Simulation summary

rhombohedral Co₃Al₂ (R-3m) by PET-OMat-S (machine-learned potential) → bulk modulus 157 GPa
orthorhombic TiBi₂O₅ (Pnma) by r2SCAN meta-GGA → bulk modulus 54 GPa
trigonal SnAl₂CdO₆ (P-3m1) by rVV10 → bulk modulus 98 GPa
orthorhombic RuLiO₂ (Pnnm) by r2SCAN meta-GGA → bulk modulus 210 GPa
monoclinic MoRbCl₆ (Cm) by r²SCAN+U+rVV10 → bulk modulus 13 GPa
Ba3In4O9 (R32) by r2SCAN meta-GGA → bulk modulus 121 GPa
tetragonal In₄SbTe₃ (I4/mmm) by r²SCAN+rVV10 → bulk modulus 53 GPa
cubic CdNi₄Gd (F-43m) by r2SCAN meta-GGA → bulk modulus 142 GPa
GaAlTe2 (P-6m2) by r²SCAN+rVV10 → bulk modulus 26 GPa
tetragonal Al₈RhSc₂ (P4/mmm) by r2SCAN meta-GGA → bulk modulus 103 GPa
RuRh2Pd (R-3m) by r2SCAN meta-GGA → bulk modulus 262 GPa
Pt2RhIn (P4/mmm) by r2SCAN meta-GGA → bulk modulus 218 GPa
tetragonal FeTaTi₂ (P4/mmm) by DFT (PBEsol) → bulk modulus 178 GPa
Y3ZrRh4 (P4/mmm) by r2SCAN meta-GGA → bulk modulus 128 GPa
orthorhombic V₃Ta₃Se₄ (Amm2) by rVV10 → bulk modulus 72 GPa
tetragonal GaInLi₂S₄ (I-42m) by PET-MAD-S 1.6+D3(BJ) (machine-learned potential) → bulk modulus 48 GPa
orthorhombic Rh₅Mo₄V (Pmmm) by r2SCAN meta-GGA → bulk modulus 282 GPa
Al2GeS (I-42d) by r2SCAN meta-GGA → bulk modulus 69 GPa
tetragonal Al₉Nb₃Ti₄ (P4/mmm) by r2SCAN meta-GGA → bulk modulus 131 GPa
CsMnIO6 (P21/m) by r²SCAN+U → bulk modulus 101 GPa
hexagonal Zr₄GeN₂S (P-6m2) by r2SCAN meta-GGA → bulk modulus 173 GPa
Cd5TeS4 (P3m1) by r²SCAN+rVV10 → bulk modulus 57 GPa
rock-salt CaS (Fm-3m) by r²SCAN+rVV10 → bulk modulus 63 GPa [observed: bulk modulus 64 GPa]
CoAsP (P21) by r2SCAN meta-GGA → bulk modulus 157 GPa
rhombohedral Mg₅Se₄Te (R3m) by PET-OMat-S (machine-learned potential) → bulk modulus 42 GPa
orthorhombic AuMgCsS₂ (Cmme) by r²SCAN+rVV10 → bulk modulus 28 GPa
SrMgCu2Si2 (P-3m1) by r2SCAN meta-GGA → bulk modulus 76 GPa
Mg8Pt2Sn (C2/m) by r2SCAN meta-GGA → bulk modulus 57 GPa
cubic ZnRhNiMg (F-43m) by r2SCAN meta-GGA → bulk modulus 147 GPa
hexagonal SnAl₅Sr₂Ba₃ (P-6m2) by r2SCAN meta-GGA → bulk modulus 34 GPa
tetragonal CdLi₂SiSe₄ (I-4) by r²SCAN+rVV10 → bulk modulus 38 GPa
tetragonal InRuY₂ (P4/mmm) by r2SCAN meta-GGA → bulk modulus 81 GPa